HSE06 hybrid DFT predicts that phosphorus substituting for silicon (P_Si) in Si0.4N0.4O0.2 glass (mean across sites) (remark: this method failed its lab check in oxides; a learned potential made the glass) has an Anderson effective correlation energy U for the 0 charge state of -0.62 eV. HSE06 hybrid DFT predicts that S on O's site in amorphous Zr2Al2O7 (mean over sites) (remark: this method failed its lab check; a learned potential made the glass; only 1 of 6 sites gave a value) has an Anderson effective correlation energy U for the 0 charge state of 3.00 eV.